Simulation summary

| formula | symmetry | functional | result |
|---|---|---|---|
| Al5 S6 | C2/m, no. 12 | r2SCAN | conventional cell volume 381.0 Å³; number of formula units Z 2 |
| Ag2 Al1 Ga1 O4 | P2/m, no. 10 | optB86b-vdW | conventional cell volume 93.06 Å³; number of formula units Z 1 |
| Sc2Ni2Cu | Immm | r2SCAN | conventional cell volume (Z = 2) 152.1 Å³ |
| anatase titanium dioxide | - | r2SCAN | conventional cell volume (Z = 4) 136.7 Å³ |
| Ba2 H6 Hg1 | I4/mmm, no. 139 | PBEsol | conventional cell volume 258.9 Å³; number of formula units Z 2 |
| NiCu3 | Pmm2 | EAM (force field) | conventional cell volume (Z = 1) 47.14 Å³ |
| B2 Li1 Ru2 | I4/mmm, no. 139 | r2SCAN | conventional cell volume (Z = 2) 138.3 Å³ |
| Hf2NbN2 | I4/mmm | PBE | conventional cell volume (10 atoms) 134.5 Å³; volume per atom 13.45 Å³ |
| Ni1 Pa1 S5 U2 | Cmc2₁, no. 36 | r2SCAN | conventional cell volume 741.2 Å³; number of formula units Z 4 |
| Pu1 Ru1 | Pm3̄m, no. 221 | PET-OMat-S (machine-learned potential) | conventional cell volume 38.46 Å³; number of formula units Z 1; volume per atom 19.23 Å³ |
| F4 La1 Rb1 | P4/mmm, no. 123 | PET-MAD-S 1.6 (machine-learned potential) | conventional cell volume 109.2 Å³; number of formula units Z 1; volume per atom 18.20 Å³ |
| Ag1 Cu1 Ga2 S2 Se2 | P1, no. 1 | PBEsol | conventional cell volume 169.0 Å³; number of atoms in the cell 8 |